Simulation summary

HSE06 gives cubic GaAs(100) deposited on tetragonal ZnSnP₂(100), coincidence cell 2 (remark: not checked against measurements) a valence band offset ΔEv (positive if lower in the substrate) of 0.30 eV and a conduction band offset ΔEc (positive if lower in the substrate) of -0.08 eV. In experiments on the interface of GaAs with ZnSnP2, the valence band offset is 0.13 eV (GaAs's edge is the higher) and the conduction band offset is 0.03 eV (in size, staggered gaps). r2SCAN+rVV10 with HSE06 band edges gives orthorhombic CaSO₄(010) deposited on tetragonal SrO₂(001) a valence band offset ΔEv (positive if lower in the substrate) of -2.21 eV and a conduction band offset ΔEc (positive if lower in the substrate) of 1.31 eV. r2SCAN+rVV10 with HSE06 band edges predicts that P63/mmc MoSe2(0001) on I-42m Cu2CdGeSe4(001) has a valence band offset ΔEv (positive if lower in the substrate) of -0.466 eV and a conduction band offset ΔEc (positive if lower in the substrate) of 0.108 eV. r2SCAN+rVV10 with HSE06 band edges predicts that monoclinic Gd₃BiO₃(100) deposited on trigonal Si₃N₄(101̄0) (remark: 4f levels left out) has a valence band offset ΔEv (positive if lower in the substrate) of 3.66 eV and a conduction band offset ΔEc (positive if lower in the substrate) of -1.86 eV.